Calculated properties

Ag2ZnSnS4 (silver zinc tin sulfide) (space group P-42c) | PET-OMat-S (machine-learned potential) | unit-cell volume (16 atoms): 377.3 Å³
B2 TiZn | AM05 | unit cell volume: 29.64 Å³ | number of formula units Z: 1
In4P3Bi (space group P-43m) | r²SCAN | unit cell volume (8 atoms): 228.9 Å³
LiGaO2 (lithium gallium oxide) (space group Imma) | MACE-MPA-0 (machine-learned potential) | volume of the unit cell (Z = 8): 283.6 Å³ | volume per atom: 8.863 Å³
scheelite-type barium molybdate (space group I41/a) | r2SCAN0 | unit cell volume (24 atoms): 397.2 Å³
BaCrO4 (space group Pnma) | PET-OMAD-S (machine-learned potential) | unit cell volume: 362.0 Å³ | number of atoms in the cell: 24 | volume per atom: 15.08 Å³
CsLiSn2 (space group P1) | r2SCAN+rVV10 | cell volume V: 555.8 Å³ | number of formula units Z: 4 | volume per atom: 34.74 Å³
In2Al2AsSb3 (space group Pmm2) | GGA-PBEsol | cell volume: 241.0 Å³ | number of formula units Z: 1 | volume per atom: 30.13 Å³
Ba2FeTaO6 (barium iron tantalate) (space group P4/mmm) | PET-OMat-S (machine-learned potential) | cell volume V: 138.8 Å³ | number of formula units Z: 1 | volume per atom: 13.88 Å³
Nb3GaSi (space group Pmc21) | r²SCAN | volume of the unit cell: 163.1 Å³ | number of formula units Z: 2 | volume per atom: 16.31 Å³
spinel Lu2CdSe4 | PET-OMat-S (machine-learned potential) | cell volume V: 1578 Å³ | number of formula units Z: 8
Ba2SrY4O9 (space group R3) | BEEF-vdW | unit cell volume (hexagonal axes, 48 atoms): 822.7 Å³
ordered Ti0.75Zr0.25 (space group P-6m2) | PET-OMat-S (machine-learned potential) | volume of the conventional unit cell: 75.57 Å³ | number of atoms in the cell: 4
Cs2PdI4 (space group P4/mmm) | r2SCAN+rVV10 | volume of the unit cell: 342.7 Å³ | number of formula units Z: 1
LiSr2NiN2 (space group Pmmm) | r²SCAN | cell volume: 104.6 Å³ | number of formula units Z: 1
BaSrGa2Ge2 (space group P4mm) | SevenNet-0 (machine-learned potential) | volume of the conventional unit cell (6 atoms): 165.6 Å³